Simulation summary

Task: estimate the r2SCAN+U result for the Ni 2p3/2 core level of ilmenite NiTiO3 (space group R-3).
Answer: core-level-to-VBM binding energy difference 856.11 eV

Task: estimate the HSE06 result for Zn 2p3/2 core electrons in Zn7CdSe8 (space group F-43m).
Answer: core-level-to-VBM binding energy difference 1018.23 eV

Task: estimate the HSE06 result for O 1s core electrons in La2Sn2O7 (lanthanum stannate) (space group Fd-3m).
Answer: core-level-to-VBM binding energy difference 526.39 eV

Task: estimate the HSE06 result for Se 3d5/2 core electrons in AlHg2AgSe4 (space group I-42m).
Answer: core-level-to-VBM binding energy difference 52.58 eV

Task: estimate the HSE06 result for Ta 4f7/2 core electrons in TaAg3S4 (space group P-43m).
Answer: core-level-to-VBM binding energy difference 23.47 eV

Task: estimate the r²SCAN result for Ga 2p core electrons in Al3GaN4 (space group Pmn21) (reference: gallium, in space group 64).
Answer: core-level-to-VBM binding energy difference 1115.32 eV, core-level shift -1.08 eV, core-level shift in the initial-state approximation -2.70 eV and screening contribution to the core-level shift 1.62 eV

Task: estimate the r²SCAN result for In 3d core electrons in Ga7InAs8 (space group F-43m) (reference: indium, in space group 139).
Answer: core-level-to-VBM binding energy difference 443.84 eV, core-level shift -0.06 eV, core-level shift in the initial-state approximation -0.58 eV and screening contribution to the core-level shift 0.52 eV

Q: What does HSE06 give for the Bi 4f7/2 core level of Bi2WO6 (space group Aea2)?
A: The core-level-to-VBM binding energy difference is 155.17 eV.

Q: What does HSE06 give for Sr 3d5/2 core electrons in NbTmSr2O6 (space group Imm2)?
A: The core-level-to-VBM binding energy difference is 130.75 eV.

Task: estimate the r2SCAN+U result for P 2p3/2 core electrons in BaFe2P2O8 (space group P1).
Answer: core-level-to-VBM binding energy difference 134.10 eV

Task: estimate the HSE06 result for Lu 4d5/2 core electrons in Lu2Si2O7 (lutetium disilicate) (space group C2/m).
Answer: core-level-to-VBM binding energy difference 187.99 eV

Task: estimate the HSE06 result for O 1s core electrons in CuYO3 (space group Pbcm).
Answer: core-level-to-VBM binding energy difference 526.36 eV

Task: estimate the r²SCAN result for Mo 3d core electrons in 3R-molybdenum(IV) sulfide (reference: molybdenum, in space group 229).
Answer: core-level-to-VBM binding energy difference 228.69 eV, core-level shift 0.79 eV, core-level shift in the initial-state approximation 0.56 eV and screening contribution to the core-level shift 0.23 eV

Task: estimate the r²SCAN result for O 1s core electrons in Nb3TaLi4O12 (space group R3) (reference: IrO2, in space group 136).
Answer: core-level-to-VBM binding energy difference 527.54 eV, core-level shift -2.46 eV, core-level shift in the initial-state approximation -3.84 eV and screening contribution to the core-level shift 1.38 eV

Task: estimate the HSE06 result for V 2p3/2 core electrons in Mg3V2O8 (magnesium orthovanadate) (space group Cmce).
Answer: core-level-to-VBM binding energy difference 514.23 eV

Q: What does r²SCAN give for O 1s core electrons in V2Nb2SrO11 (space group Cm) (reference: IrO2, in space group 136)?
A: The core-level-to-VBM binding energy difference is 527.84 eV, the core-level shift is -2.16 eV, the core-level shift in the initial-state approximation is -3.34 eV and the screening contribution to the core-level shift is 1.18 eV.

Task: estimate the r²SCAN result for Ba 3d core electrons in TaBa2N3 (space group C2/c) (reference: barium, in space group 229).
Answer: core-level-to-VBM binding energy difference 778.83 eV, core-level shift -1.67 eV, core-level shift in the initial-state approximation -2.95 eV and screening contribution to the core-level shift 1.28 eV

Task: estimate the r²SCAN result for Nb 3d core electrons in InNbO4 (indium orthoniobate) (space group P2/c) (reference: niobium, in space group 229).
Answer: core-level-to-VBM binding energy difference 204.60 eV, core-level shift 2.30 eV, core-level shift in the initial-state approximation 0.50 eV and screening contribution to the core-level shift 1.81 eV

Q: What does HSE06 give for P 2p3/2 core electrons in SnMg2GeP4 (space group I-4)?
A: The core-level-to-VBM binding energy difference is 127.50 eV.

Q: What does HSE06 give for the Te 3d5/2 core level of AgInTe2 (space group I-42d)?
A: The core-level-to-VBM binding energy difference is 569.29 eV.

Q: What does HSE06 give for Ga 2p3/2 core electrons in Ga2Cu2Se3S (space group C2)?
A: The core-level-to-VBM binding energy difference is 1114.31 eV.

Q: What does HSE06 give for the Cu 2p3/2 core level of Cu2CdSnTe4 (space group I-42m)?
A: The core-level-to-VBM binding energy difference is 930.04 eV.

Q: What does r²SCAN give for the O 1s core level of Zn(H2PO2)2 (space group Pmma) (reference: IrO2, in space group 136)?
A: The core-level-to-VBM binding energy difference is 529.44 eV, the core-level shift is -0.56 eV, the core-level shift in the initial-state approximation is -3.30 eV and the screening contribution to the core-level shift is 2.73 eV.

Task: estimate the HSE06 result for O 1s core electrons in MoO3 (molybdic oxide) (space group Cmcm).
Answer: core-level-to-VBM binding energy difference 527.08 eV

Q: What does r²SCAN give for S 2p core electrons in Mo3WS8 (space group P-6m2) (reference: 2H-TaS2, in space group 194)?
A: The core-level-to-VBM binding energy difference is 161.91 eV, the core-level shift is 1.10 eV, the core-level shift in the initial-state approximation is 0.85 eV and the screening contribution to the core-level shift is 0.24 eV.

Q: What does HSE06 give for Sb 3d5/2 core electrons in Sb2TeSe2 (space group R3m)?
A: The core-level-to-VBM binding energy difference is 526.09 eV.

Q: What does HSE06 give for O 1s core electrons in BiGd3O3 (space group C2/m)?
A: The core-level-to-VBM binding energy difference is 530.20 eV.

Q: What does HSE06 give for the In 3d5/2 core level of MgIn2GeN4 (space group I-42m)?
A: The core-level-to-VBM binding energy difference is 439.92 eV.

Q: What does HSE06 give for Ta 4f7/2 core electrons in SrTa2O6 (strontium metatantalate) (space group Pnma)?
A: The core-level-to-VBM binding energy difference is 22.49 eV.

Task: estimate the r2SCAN+U result for the Mn 2p3/2 core level of Ba4MnRuO8 (space group Cmmm).
Answer: core-level-to-VBM binding energy difference 642.43 eV

Q: What does HSE06 give for the Te 3d5/2 core level of La2O2Te (space group I4/mmm)?
A: The core-level-to-VBM binding energy difference is 568.37 eV.

Q: What does HSE06 give for the Mo 3d5/2 core level of Y2MoO6 (space group C2/c)?
A: The core-level-to-VBM binding energy difference is 229.66 eV.